Simulation summary

Calculations on monoclinic ordered GeS1.5Se0.5 (space group No. 6) with hybrid DFT (HSE06) yield a calculated minimum direct band gap of 1.020 eV and a hole effective mass (harmonic mean over directions) of 0.472 mₑ.
With r2SCAN+rVV10, we obtain for Y2Se (space group P-3m1) a real part of the dielectric constant at a wavelength of 633 nm of 4.2 and an imaginary part of the dielectric constant at a wavelength of 633 nm of 8.1.